crystal, symmetry, case, theory, remark, "pairing energy (Y_Hf⁰ + Y_Hf⁺ → (Y_Hf–Y_Hf)⁺, isolated defects minus complex) [eV]"
HfO2, Pca21, Y on Hf's site next to Y on Hf's site, PBE0, the host may rearrange around Y_Hf–Y_Hf(+1); the host may rearrange around Y_Hf(+1), 0.36